Q: What does r²SCAN give for barium calcium copper silicide (BaCaCuSi3) in Fmmm?
A: The mean Bader charge (Ba) is 1.19 e, the mean Bader charge (Ca) is 1.44 e, the mean Bader charge (Cu) is -0.52 e and the mean Bader charge (Si) is -0.70 e.

Q: What does GGA-PBEsol give for lithium titanium carbide (LiTi2C) in R-3m?
A: The volume is 15 Å³ per atom.

Q: What does r²SCAN give for intermetallic TaRuZn in Cmcm?
A: The formation energy is -0.3 eV per atom.

Q: What does r²SCAN give for intermetallic MgTiIr2 in Fm-3m?
A: The formation energy is -0.9 eV per atom.

Q: What does r²SCAN give for Na3HPo in Pm-3m?
A: The distance to the next valence band is 1.04 eV.

Q: What does r²SCAN give for calcium lanthanum vanadium oxide (CaLa3VO8) in Cmcm?
A: The energy above hull is 0.0 meV/atom, the cohesive energy is 6.62 eV/atom and the density is 5.16 g/cm³.

Task: estimate the r2SCAN+rVV10 result for intermetallic Ba2SrBi2 in Cmc2_1.
Answer: hydrostatic bulk modulus 14.8 GPa

Q: What does GGA-PBEsol give for ordered Ta0.5Nb0.5C in I4_1/amd?
A: The density of states within about 0.2 eV of the Fermi level is 0.339 states/eV per atom, the shear modulus (Hill average) is 230.7 GPa, the Young's modulus (Hill average) is 562.4 GPa, the elastic constant C11 is 769.1 GPa, the elastic constant C12 is 109.1 GPa and the elastic constant C13 is 121.2 GPa.

Task: estimate the r²SCAN result for radium zinc rhenium oxide (Ra2ZnReO6) in Fm-3m.
Answer: interband ε2 (3 eV) 1.4 and interband ε2 (5 eV) 2.0

Q: What does r²SCAN give for HfNiBC in P4/nmm?
A: The quadrupole coupling size (Ni) is 11.1 MHz, the highest NQR line (Ni) is 5.57 MHz, the field gradient Vzz (B) is -1.49 ×10²¹ V/m², the field gradient's asymmetry (B) is 0.00, the quadrupole coupling size (B) is 1.46 MHz and the highest NQR line (B) is 0.729 MHz.

Q: What does HSE give for manganese chromium niobium oxide (MnCrNbO6) in P4_2nm?
A: The computed band gap is 2.5 eV.

Task: estimate the r2SCAN + spin-orbit coupling result for conduction electrons in scandium indium selenide (ScInSe2) in R-3m (remark: The undoped crystal's own electrons and holes change the coefficient by 10 μV/K or more up to 10¹⁸ per cm³ at 300 K, up to 10²⁰ at 600 K and up to 10²⁰ at 900 K, and the second set's often at heavier doping and lower temperature too. Those values, of which some even have their sign reversed, hang on the gap, and on giving electrons and holes the same relaxation time. r2SCAN usually makes a gap too narrow. HSE06 gives these bands a gap of 0.44 eV).
Answer: Seebeck coefficient at 300 K (doping 1e+18 per cm³) -472 μV/K, Seebeck coefficient at 300 K (doping 1e+19 per cm³) -420 μV/K, Seebeck coefficient at 300 K (doping 1e+20 per cm³) -234 μV/K and Seebeck coefficient at 300 K (doping 1e+21 per cm³) -95 μV/K

Q: What does GGA-PBEsol give for B19 MoIr (under biaxial strain of +2% in the (001) plane)?
A: The density of states within about 0.2 eV of the Fermi level is 0.676 states/eV per atom, the mean Fermi velocity is 5.714 10⁵ m/s, the energy relative to the unstrained cell is 24.74 meV/atom and the mean in-plane stress, positive in tension is 12.94 GPa.

Task: estimate the GGA-PBEsol result for lanthanum gadolinium bismuth oxide (LaGdBiO2) in P4/mmm.
Answer: formation energy -2.7 eV per atom

Q: What does r2SCAN shifted to the HSE06 gap give for strontium platinum hafnium oxide (Sr2PtHfO6) in C2/m?
A: The refractive index at 589 nm (along b) is 2.19, the refractive index at 589 nm (at 52° from a) is 2.20 and the refractive index at 589 nm (at 17° from c) is 2.21.

Task: estimate the r²SCAN result for Ba3Ge4Si2 in C2/m.
Answer: reflectance (450 nm) 43 %, reflectance (550 nm) 41 %, reflectance (633 nm) 39 % and reflectance (650 nm) 38 %

Q: What does r²SCAN give for Au8Zn2Al in C2/m (-2% biaxial strain in the (100) plane)?
A: The density of states within about 0.4 eV of the Fermi level is 0.255 states/eV per atom, the energy relative to the unstrained cell is 4.629 meV/atom and the mean in-plane stress, positive in tension is -1.778 GPa.

Task: estimate the r²SCAN result for intermetallic SrZnAl in P-6m2.
Answer: electrons per atom (filled shells, Zn 3d) 10, band centre from the Fermi level (filled shells, Zn 3d) -7.25 eV, electrons per atom (filled shells, Al 3p) 3.2 and band centre from the Fermi level (filled shells, Al 3p) -1.53 eV

Task: estimate the r²SCAN result for calcium yttrium magnesium sulfide (Ca3Y3MgS8) in R-3m.
Answer: states at the Fermi level 0.20 per eV per atom

Q: What does r²SCAN give for strontium niobium oxide (SrNbO3) in P2_1/c?
A: The density is 5.74 g/cm³, the energy above competing phases is 160 meV/atom and the cohesive energy is 6.28 eV/atom.

Task: estimate the r2SCAN+rVV10, harmonic result for terbium tin telluride (Tb5SnTe5) in C2/m.
Answer: root-mean-square displacement of Te along one axis at 298 K by r2SCAN with dispersion forces 0.0991 Å

Q: What does r²SCAN give for rubidium nickel rhodium sulfide (RbNiRhS3) in P2_1/m?
A: The magnetic moment is 0.0 μB per atom.

Q: What does HSE give for cubic CuCl (110) grown on cubic Si (110) (remark: this method missed its lab check)?
A: The valence offset (film less substrate) is -0.35 eV and the conduction offset (film less substrate) is 0.88 eV.

Task: estimate the r²SCAN result for intermetallic Sc3Pd2Ga4 in C2/m.
Answer: bulk modulus 108 GPa

Task: estimate the r2SCAN+rVV10 result for the (111) surface of TiSnO3 in P21/m (ending in Sn (out of SnO) over O, O, O (out of SnO) and Ti, from the bulk band edges).
Answer: surface ionization energy 5.3 eV

Task: estimate the PBE0 result for Mg on Al's site next to Zr on Al's site in wurtzite AlN in P63mc.
Answer: transition level above valence band (+1/0) 0.59 eV and transition level above valence band (0/-1) 5.43 eV

Task: estimate the GGA-PBEsol result for intermetallic NiTa7 in P4/mmm.
Answer: lowest optical phonon at the zone centre (negative if imaginary) 100.3 cm⁻¹

Q: What does r²SCAN give for hexagonal Laves phase TiFe2?
A: The permittivity at 633 nm (ε1) is -3.0 and the permittivity at 633 nm (ε2) is 34.

Task: estimate the r2SCAN and HSE06 result for Li3Nb4O12 in P1 (remark: signs depend on the cell's orientation).
Answer: piezoelectric stress coefficient (e11) -1.09 C/m², piezoelectric stress coefficient (e12) 0.50 C/m², piezoelectric stress coefficient (e13) -0.28 C/m², piezoelectric stress coefficient (e14) -0.85 C/m², piezoelectric stress coefficient (e15) -2.56 C/m² and piezoelectric stress coefficient (e16) -2.20 C/m²

Task: estimate the r2SCAN+U result for the (10-4) surface of V(CO3)2 in P21/c (ending in O over O and O).
Answer: filled surface states above valence top 0.40 eV and tensile surface stress averaged over directions -0.5 N/m

Task: estimate the TASK result for BaSrScWO5N in Imm2.
Answer: computed excess of the least direct gap over the band gap in TASK 0.00 eV

Q: What does HSE06 + spin-orbit coupling give for the junction between AlAs and AlP0.6875As0.3125 on GaAs(001)?
A: The electron barrier from the first layer into the second is -0.313 eV, the hole barrier from the first layer into the second is 0.223 eV, the computed first layer's gap is 1.971 eV and the computed second layer's gap is 1.880 eV.